Simulation summary

compound & symmetry & measured & method & result \\
\hline
K3NaAu2As2 & Pm & - & r²SCAN+rVV10 shifted to the HSE06 gap & long-wavelength limit of the optical refractive index n∞ 2.81; ε∞ 7.91; n at 589 nm 3.93; birefringence in the long-wavelength limit 0.763; birefringence at 589 nm 2.147; threshold energy for direct absorption of 1 per micrometer 1.73 eV \\
triclinic C2H8Ag2ClN5O3S2 & P-1 & - & r²SCAN+rVV10 shifted to the HSE06 gap & long-wavelength limit of the optical refractive index n∞ 1.87; ε∞ 3.50; n at 589 nm 1.92; birefringence in the long-wavelength limit 0.253; birefringence at 589 nm 0.278; Abbe coefficient 25 \\
monoclinic CsUO3Cl & P2_1/m & - & r²SCAN shifted to the HSE06 gap+SOC & long-wavelength limit of the optical refractive index n∞ 1.81; ε∞ 3.26; n at 589 nm 1.85; birefringence in the long-wavelength limit 0.081; birefringence at 589 nm 0.099; Abbe coefficient 21 \\
orthorhombic silver copper sulfide & Cmcm & - & r²SCAN shifted to the HSE06 gap & long-wavelength limit of the optical refractive index n∞ 2.97; ε∞ 8.85; n at 589 nm 3.24; birefringence in the long-wavelength limit 0.289; birefringence at 589 nm 0.709; threshold energy for direct absorption of 1 per micrometer 1.31 eV \\
monoclinic RbPuGeTe3 & P2_1/m & - & r²SCAN+rVV10 shifted to the HSE06 gap & long-wavelength limit of the optical refractive index n∞ 2.84; ε∞ 8.06; n at 589 nm 3.12; birefringence in the long-wavelength limit 0.590; birefringence at 589 nm 0.668; threshold energy for direct absorption of 1 per micrometer 1.34 eV \\
La2S3 & R-3c & La2S3 (phase not stated): refractive index 2.85 (at 589 nm); La2S3 (γ, Th3P4-defect structure, I-43d): electronic permittivity 7 & r²SCAN+rVV10 shifted to the HSE06 gap & long-wavelength limit of the optical refractive index n∞ 2.33; ε∞ 5.41; n at 589 nm 2.45; birefringence in the long-wavelength limit 0.049; birefringence at 589 nm 0.055; Abbe coefficient 14 \\
triclinic lanthanum titanium oxynitride & P1 & - & r²SCAN shifted to the HSE06 gap & long-wavelength limit of the optical refractive index n∞ 2.66; ε∞ 7.07; n at 589 nm 3.08; birefringence in the long-wavelength limit 0.159; birefringence at 589 nm 0.378; threshold energy for direct absorption of 1 per micrometer 2.07 eV \\
Bi4Cu4S9 & Pnma & - & r²SCAN shifted to the HSE06 gap+SOC & long-wavelength limit of the optical refractive index n∞ 3.68; ε∞ 13.6; n at 589 nm 4.31; birefringence in the long-wavelength limit 0.300; birefringence at 589 nm 0.302; threshold energy for direct absorption of 1 per micrometer 1.19 eV \\
CsHoHgTe3 & Cmcm & - & r²SCAN+rVV10 shifted to the HSE06 gap & long-wavelength limit of the optical refractive index n∞ 2.68; ε∞ 7.19; n at 589 nm 3.06; birefringence in the long-wavelength limit 0.274; birefringence at 589 nm 0.375; threshold energy for direct absorption of 1 per micrometer 1.86 eV \\
monoclinic C14H19NO5S & P2_1 & - & r²SCAN+rVV10 shifted to the HSE06 gap & long-wavelength limit of the optical refractive index n∞ 1.64; ε∞ 2.68; n at 589 nm 1.66; birefringence in the long-wavelength limit 0.104; birefringence at 589 nm 0.115; Abbe coefficient 39 \\
orthorhombic bismuth oxide & Fdd2 & Bi2O3 (monoclinic, P21/c): refractive index 2.45 (at 589 nm, only one index listed) & r²SCAN shifted to the HSE06 gap & long-wavelength limit of the optical refractive index n∞ 2.42; ε∞ 5.85; n at 589 nm 2.57; birefringence in the long-wavelength limit 0.153; birefringence at 589 nm 0.215; Abbe coefficient 12 \\
triclinic Co3Mn3Nb2O16 & P1 & - & r²SCAN+U shifted to the HSE06 gap & long-wavelength limit of the optical refractive index n∞ 2.50; ε∞ 6.24; n at 589 nm 2.69; birefringence in the long-wavelength limit 0.147; birefringence at 589 nm 0.185; threshold energy for direct absorption of 1 per micrometer 2.67 eV \\
Sr4PS2Cl & I4/mmm & - & r²SCAN+rVV10 shifted to the HSE06 gap & long-wavelength limit of the optical refractive index n∞ 2.22; ε∞ 4.91; n at 589 nm 2.50; birefringence in the long-wavelength limit 0.030; birefringence at 589 nm 0.115; threshold energy for direct absorption of 1 per micrometer 2.03 eV \\
Lu2GeBr2 & R-3m & - & r²SCAN+rVV10 shifted to the HSE06 gap & long-wavelength limit of the optical refractive index n∞ 3.28; ε∞ 10.8; n at 589 nm 2.61; birefringence in the long-wavelength limit 0.912; birefringence at 589 nm 0.586; threshold energy for direct absorption of 1 per micrometer 1.10 eV \\
monoclinic Rb2Er2HfTe6 & C2/m & - & r²SCAN+rVV10 shifted to the HSE06 gap & long-wavelength limit of the optical refractive index n∞ 2.62; ε∞ 6.88; n at 589 nm 3.27; birefringence in the long-wavelength limit 0.309; birefringence at 589 nm 0.877; threshold energy for direct absorption of 1 per micrometer 2.14 eV \\
monoclinic NaCa2ScCl8 & P2/m & - & r²SCAN+rVV10 shifted to the HSE06 gap & long-wavelength limit of the optical refractive index n∞ 1.71; ε∞ 2.92; n at 589 nm 1.74; birefringence in the long-wavelength limit 0.031; birefringence at 589 nm 0.034; Abbe coefficient 37 \\